Simulation summary

Formula & Space group & Theory & Result \\
\hline
Ag1 Au4 In1 & Cmmm & r2SCAN meta-GGA & E_hull 29 meV/atom; cohesive energy Ec 3.26 eV per atom; electronic DOS g(EF) 0.29 per eV per atom; unenhanced Sommerfeld coefficient γ 4.08 mJ/(mol K²); calculated density 15.34 g/cm^3; DFT+SOC formation energy -0.099 eV per atom \\
Mn1 Sb2 Zr6 & P-62m & r2SCAN meta-GGA & E_hull 0.0 meV/atom; cohesive energy Ec 5.27 eV per atom; electronic DOS g(EF) 0.56 per eV per atom; unenhanced Sommerfeld coefficient γ 11.97 mJ/(mol K²); calculated density 7.15 g/cm^3; DFT+SOC formation energy -0.548 eV per atom \\
In1 Pd5 Sc6 & Immm & r2SCAN meta-GGA & E_hull 31 meV/atom; cohesive energy Ec 4.75 eV per atom; electronic DOS g(EF) 0.64 per eV per atom; unenhanced Sommerfeld coefficient γ 18.0 mJ/(mol K²); calculated density 6.82 g/cm^3 \\
K2 Mn1 S2 & Ibam & r²SCAN+rVV10 & isochoric molar heat capacity at 50 K 40.5 J/(mol K); isochoric molar heat capacity at 100 K 81.0 J/(mol K); isochoric molar heat capacity at 200 K 109.5 J/(mol K); isochoric molar heat capacity at 298 K 117.5 J/(mol K); isochoric molar heat capacity at 600 K 123.0 J/(mol K); isochoric molar heat capacity at 1000 K 124.0 J/(mol K) \\
BiP2O6 & Cmcm & r2SCAN meta-GGA & E_hull 106 meV/atom; cohesive energy Ec 4.89 eV per atom; electronic DOS g(EF) 0.05 per eV per atom; unenhanced Sommerfeld coefficient γ 1.08 mJ/(mol K²); calculated density 4.65 g/cm^3; DFT+SOC formation energy -1.962 eV per atom \\
Ba2 Si1 Te4 & P21/m & r²SCAN+rVV10 & isochoric molar heat capacity at 50 K 100.8 J/(mol K); isochoric molar heat capacity at 100 K 137.2 J/(mol K); isochoric molar heat capacity at 200 K 160.3 J/(mol K); isochoric molar heat capacity at 298 K 167.3 J/(mol K); isochoric molar heat capacity at 600 K 172.9 J/(mol K); isochoric molar heat capacity at 1000 K 173.6 J/(mol K) \\
La2AuSb4 & P-4m2 & r²SCAN+rVV10 & E_hull 22 meV/atom; cohesive energy Ec 4.29 eV per atom; electronic DOS g(EF) 0.43 per eV per atom; unenhanced Sommerfeld coefficient γ 7.07 mJ/(mol K²); calculated density 7.91 g/cm^3; DFT+SOC formation energy -0.955 eV per atom \\
elpasolite dicesium sodium yttrium hexachloride (Cs2NaYCl6) & - & r²SCAN+rVV10 & isochoric molar heat capacity at 50 K 123 J/(mol K); isochoric molar heat capacity at 100 K 186 J/(mol K); isochoric molar heat capacity at 200 K 228 J/(mol K); isochoric molar heat capacity at 298 K 239 J/(mol K); isochoric molar heat capacity at 600 K 247 J/(mol K); isochoric molar heat capacity at 1000 K 248 J/(mol K) \\